Calculated properties

- Zn2EuSb2 (No. 164), (0001) face: r²SCAN (remark: on (0001), next to Zn) r2SCAN activation energy for dissociation of adsorbed NH3 3.39 eV, r2SCAN NH3(g) dissociative chemisorption barrier 2.63 eV, transition-state energy ETS for dissociative adsorption of NH3 (r²SCAN) 2.632 eV
- lanthanum monogermanide (No. 62), (001) face: r²SCAN (remark: on (001), N next to La, H to Ge and La) r2SCAN activation energy for dissociation of adsorbed NH3 0.60 eV